Computed values

NbIr2VO8 in Cmm2 | GGA-PBEsol | unit cell volume: 255.7 Å³ | number of atoms in the cell: 24
CoFeLu in Imma | GGA-PBE | unit cell volume: 182.0 Å³ | number of formula units Z: 4
RuRb4O4 in C2/m | r²SCAN | unit cell volume: 382.3 Å³ | number of atoms in the cell: 18 | volume per atom: 21.24 Å³
SnGa2Te in I-42d | HSEsol | unit cell volume (16 atoms): 465.0 Å³ | volume per atom: 29.06 Å³
Co5IrMoTa in Amm2 | SevenNet-0 (machine-learned potential) | unit cell volume (Z = 2): 197.4 Å³
Hg2ZnCdSeTe3 in Cm | PET-OMAD-S (machine-learned potential) | unit cell volume: 499.6 Å³ | number of formula units Z: 2
CdPtVLi in F-43m | LDA | unit cell volume: 228.0 Å³ | number of formula units Z: 4
Sr2MnO3 in Immm | PET-OMat-S (machine-learned potential) | unit cell volume: 181.6 Å³ | number of formula units Z: 2 | volume per atom: 15.14 Å³